r2SCAN run on IrO2 [Pnma, no. 62] finished: unit-cell volume = 287.5 Å³, number of formula units Z = 8
r2SCAN run on CsBa2TaNb2O10 [P4/mmm, no. 123] finished: unit-cell volume = 249.6 Å³, number of formula units Z = 1, volume per atom = 15.60 Å³
LDA run on Co3ZnC [Pm-3m] finished: unit-cell volume = 48.90 Å³, number of formula units Z = 1, volume per atom = 9.780 Å³
MS1 run on MgBePb2P4 [I-4] finished: unit-cell volume (16 atoms) = 377.7 Å³
PBE run on VO2 [Fm-3m] finished: unit-cell volume (12 atoms) = 107.0 Å³
r2SCAN run on Sc3Ti3BTe2 [P-62m, no. 189] finished: unit-cell volume (9 atoms) = 168.8 Å³
SevenNet-0 (machine-learned potential) run on Pt2AuZn [Pmm2, no. 25] finished: unit-cell volume (4 atoms) = 63.06 Å³, volume per atom = 15.77 Å³
PBEsol run on ScSn [Cmcm, no. 63] finished: unit-cell volume (8 atoms) = 184.2 Å³, volume per atom = 23.02 Å³
rVV10 run on Sn2Cd2STe2Se [Pm] finished: unit-cell volume = 232.2 Å³, number of formula units Z = 1
revPBE+D3 run on B2 CsBr finished: unit-cell volume = 88.30 Å³, number of formula units Z = 1, volume per atom = 44.15 Å³
r2SCAN run on Mg2Zn17 [R-3m, no. 166] finished: unit-cell volume (hexagonal axes) = 868.1 Å³, number of atoms in the cell = 57
r2SCAN run on MoON [Pmmn, no. 59] finished: unit-cell volume (6 atoms) = 72.78 Å³
r2SCAN run on CaIn2 [P63/mmc] finished: unit-cell volume (Z = 2) = 162.2 Å³
r2SCAN run on Rb2SeCl2F4 [I4/mmm, no. 139] finished: unit-cell volume (Z = 2) = 455.6 Å³, volume per atom = 25.31 Å³
r2SCAN run on W2IrB2 [Cmmm, no. 65] finished: unit-cell volume = 113.0 Å³, number of formula units Z = 2, volume per atom = 11.30 Å³
HSE06 run on La4SnSe3 [I4/mmm, no. 139] finished: unit-cell volume = 481.3 Å³, number of formula units Z = 2